DFT results

Crystal  Space group  Functional  Remark  Result
SnCa₂O₄  No. 55  DFT-r2SCAN  -  largest principal effective mass of holes 4.14 m₀; vertical energy spacing from the valence band edge to the next band below 0.05 eV; closest approach in energy of the next band to the lowest conduction band in the vicinity of the CBM 1.30 eV; minimum splitting between the top two valence bands near the VBM 0.00 eV
PbLi₂O₂  No. 43  DFT-r2SCAN  -  largest principal effective mass of holes 8.381 m₀; vertical energy spacing from the valence band edge to the next band below 0.74 eV
CuAlSi2As4  Pc  DFT-r2SCAN  -  largest principal effective mass of holes 0.84 m₀; vertical energy spacing from the valence band edge to the next band below 0.30 eV; closest approach in energy of the next band to the lowest conduction band in the vicinity of the CBM 0.39 eV; minimum splitting between the top two valence bands near the VBM 0.22 eV; max(⟨m_e*⟩, ⟨m_h*⟩) 0.32 m₀
GaBaSbO  No. 31  DFT-r2SCAN  or more  largest principal effective mass of holes 50 m₀
Sr2MgO2Cl2  I4/mmm  r²SCAN+rVV10  or more  largest principal effective mass of holes 50 m₀
CdSrK₂Sb₂  No. 26  r²SCAN+rVV10  -  largest principal effective mass of holes 3.26 m₀; vertical energy spacing from the valence band edge to the next band below 0.05 eV; closest approach in energy of the next band to the lowest conduction band in the vicinity of the CBM 0.83 eV; minimum splitting between the top two valence bands near the VBM 0.00 eV; max(⟨m_e*⟩, ⟨m_h*⟩) 0.62 m₀; e–h directional contrast 6.0
SnCdTeO₆  No. 149  r²SCAN+rVV10  -  largest principal effective mass of holes 5.33 m₀; vertical energy spacing from the valence band edge to the next band below 0.23 eV; closest approach in energy of the next band to the lowest conduction band in the vicinity of the CBM 4.18 eV; minimum splitting between the top two valence bands near the VBM 0.01 eV; absolute CBM offset between spin channels 0.00 eV; splitting between the spin-up and spin-down valence band maxima 0.00 eV
InS  I4/mmm  r²SCAN+rVV10  -  largest principal effective mass of holes 0.56 m₀; vertical energy spacing from the valence band edge to the next band below 1.67 eV; closest approach in energy of the next band to the lowest conduction band in the vicinity of the CBM 3.76 eV; minimum splitting between the top two valence bands near the VBM 1.46 eV; max(⟨m_e*⟩, ⟨m_h*⟩) 0.33 m₀; e–h directional contrast 16.8
ZnGeN2  Pmc21  DFT-r2SCAN  -  largest principal effective mass of holes 4.84 m₀; vertical energy spacing from the valence band edge to the next band below 0.19 eV; closest approach in energy of the next band to the lowest conduction band in the vicinity of the CBM 2.01 eV; minimum splitting between the top two valence bands near the VBM 0.14 eV
GeSiBr  P-3m1  DFT-r2SCAN  -  largest principal effective mass of holes 6.50 m₀; vertical energy spacing from the valence band edge to the next band below 0.00 eV; closest approach in energy of the next band to the lowest conduction band in the vicinity of the CBM 0.24 eV; minimum splitting between the top two valence bands near the VBM 0.00 eV; absolute CBM offset between spin channels 0.00 eV; splitting between the spin-up and spin-down valence band maxima 0.00 eV
CaHfS3  Cmcm  r²SCAN+rVV10  -  largest principal effective mass of holes 0.86 m₀; vertical energy spacing from the valence band edge to the next band below 0.22 eV; closest approach in energy of the next band to the lowest conduction band in the vicinity of the CBM 0.40 eV; minimum splitting between the top two valence bands near the VBM 0.17 eV; absolute CBM offset between spin channels 0.00 eV; splitting between the spin-up and spin-down valence band maxima 0.00 eV
HfPbTl₂S₄  No. 15  r²SCAN+rVV10  -  largest principal effective mass of holes 0.64 m₀; vertical energy spacing from the valence band edge to the next band below 0.96 eV; closest approach in energy of the next band to the lowest conduction band in the vicinity of the CBM 0.88 eV; minimum splitting between the top two valence bands near the VBM 0.70 eV
Al₃LuC₃  No. 194  r²SCAN+rVV10  -  largest principal effective mass of holes 1.03 m₀; vertical energy spacing from the valence band edge to the next band below 0.30 eV; closest approach in energy of the next band to the lowest conduction band in the vicinity of the CBM 0.17 eV; minimum splitting between the top two valence bands near the VBM 0.21 eV; limited DOS effective mass of electrons 0.85 m₀
Rb₂Sb₄O₇  No. 2  DFT-r2SCAN  -  largest principal effective mass of holes 7.59 m₀; vertical energy spacing from the valence band edge to the next band below 0.31 eV; closest approach in energy of the next band to the lowest conduction band in the vicinity of the CBM 0.45 eV; minimum splitting between the top two valence bands near the VBM 0.00 eV; absolute CBM offset between spin channels 0.00 eV; splitting between the spin-up and spin-down valence band maxima 0.00 eV
AlGaO₃  No. 148  DFT-r2SCAN  -  largest principal effective mass of holes 2.42 m₀; vertical energy spacing from the valence band edge to the next band below 0.16 eV; closest approach in energy of the next band to the lowest conduction band in the vicinity of the CBM 2.81 eV; minimum splitting between the top two valence bands near the VBM 0.01 eV
CaSb2O6  P321  DFT-r2SCAN  -  largest principal effective mass of holes 27.66 m₀; vertical energy spacing from the valence band edge to the next band below 0.10 eV; closest approach in energy of the next band to the lowest conduction band in the vicinity of the CBM 2.16 eV; minimum splitting between the top two valence bands near the VBM 0.00 eV; absolute CBM offset between spin channels 0.00 eV; splitting between the spin-up and spin-down valence band maxima 0.00 eV
AuBr  Cmme  DFT-r2SCAN  -  largest principal effective mass of holes 0.93 m₀; vertical energy spacing from the valence band edge to the next band below 1.14 eV; closest approach in energy of the next band to the lowest conduction band in the vicinity of the CBM 1.40 eV; minimum splitting between the top two valence bands near the VBM 1.04 eV; r2SCAN hole effective mass averaged in the layer plane 0.46 m₀
KSbS2  C2/c  r²SCAN+rVV10  -  largest principal effective mass of holes 1.97 m₀; vertical energy spacing from the valence band edge to the next band below 0.64 eV; closest approach in energy of the next band to the lowest conduction band in the vicinity of the CBM 0.00 eV; minimum splitting between the top two valence bands near the VBM 0.55 eV; largest effective mass of either carrier type along any direction 4.87 m₀
MgTeO₄  No. 65  DFT-r2SCAN  -  largest principal effective mass of holes 2.23 m₀; vertical energy spacing from the valence band edge to the next band below 0.76 eV; minimum vertical separation between the two lowest conduction bands near the CBM 2.56 eV; minimum splitting between the top two valence bands near the VBM 0.69 eV; absolute CBM offset between spin channels 0.00 eV; splitting between the spin-up and spin-down valence band maxima 0.00 eV
AlGa₃O₆  No. 146  DFT-r2SCAN  -  largest principal effective mass of holes 2.35 m₀; vertical energy spacing from the valence band edge to the next band below 0.21 eV; closest approach in energy of the next band to the lowest conduction band in the vicinity of the CBM 3.41 eV; minimum splitting between the top two valence bands near the VBM 0.06 eV
In₂CaO₄  No. 8  DFT-r2SCAN  -  largest principal effective mass of holes 7.955 m₀; vertical energy spacing from the valence band edge to the next band below 0.28 eV
CrSeBr  No. 59  r²SCAN+rVV10  -  largest principal effective mass of holes 4.85 m₀; vertical energy spacing from the valence band edge to the next band below 0.25 eV; closest approach in energy of the next band to the lowest conduction band in the vicinity of the CBM 0.00 eV; minimum splitting between the top two valence bands near the VBM 0.14 eV
GeSiCl  No. 164  r²SCAN+rVV10  -  largest principal effective mass of holes 12.48 m₀; vertical energy spacing from the valence band edge to the next band below 0.00 eV; closest approach in energy of the next band to the lowest conduction band in the vicinity of the CBM 0.35 eV; minimum splitting between the top two valence bands near the VBM 0.00 eV; avg. intralayer electron eff. mass 0.22 m₀
Tl₄As₂O₇  No. 164  DFT-r2SCAN  -  largest principal effective mass of holes 2.90 m₀; vertical energy spacing from the valence band edge to the next band below 0.75 eV; closest approach in energy of the next band to the lowest conduction band in the vicinity of the CBM 1.43 eV; minimum splitting between the top two valence bands near the VBM 0.21 eV; absolute CBM offset between spin channels 0.00 eV; splitting between the spin-up and spin-down valence band maxima 0.00 eV